DFT results

| formula | space group | theory | remark | result |
|---|---|---|---|---|
| lithium beryllium nitride LiBeN | P6_3mc | r2SCAN+rVV10 | - | net magnetic moment 0.00 μB per formula unit |
| Tl2PdTeS | Pmc21 | r2SCAN+rVV10 | - | magnetic moment 0.00 μB per formula unit |
| PbSi3C4 | P-43m | r2SCAN | - | net magnetic moment 0.00 μB per formula unit |
| lutetium bismuth chloride LuBiCl6 | P312 | HSE06 | - | magnetic moment 0.00 μB per formula unit |
| magnesium cadmium telluride Mg4CdTe5 | I-4 | r2SCAN | - | magnetic moment per formula unit 0.00 μB |
| cobalt germanide Co7Ge | Pmm2 | r2SCAN | - | magnetic moment 11.97 μB/formula unit |
| strontium ruthenium arsenide SrRu2As2 | I4/mmm | PBE | - | total spin moment 0.00 μB per formula unit |
| MgSc16Ge7Se32 | P-43m | HSEsol | - | magnetic moment 0.00 μB per formula unit |
| beryllium aluminum sulfide BeAl2S4 | I-4 | r2SCAN+rVV10 | - | magnetic moment per formula unit 0.00 μB |
| manganese rhenium fluoride MnReF6 | I4/m | r2SCAN+U | - | magnetic moment per formula unit 2.0 μB |
| strontium rhodium silicide SrRhSi3 | I4mm | r2SCAN | - | magnetic moment per formula unit 0.00 μB |
| Cu8Mg16In7MoSe32 | P1 | r2SCAN+rVV10 | - | total magnetic moment per formula unit 0.00 μB |
| Co2Ag3 intermetallic | R-3m | AM05 | another spin order may be lower | net magnetic moment 3.49 μB per formula unit |
| barium ruthenium tantalum oxide Ba2RuTaO6 | P4/mmm | PBE | another spin order may be lower | net moment 1.09 μB/formula unit |
| LaAuPb intermetallic | F-43m | r2SCAN | - | total spin moment 0.00 μB per formula unit |
| cobalt nickel oxide CoNi5O8 | F-43m | r2SCAN | another spin order may be lower | total magnetic moment 0.99 μB/formula unit |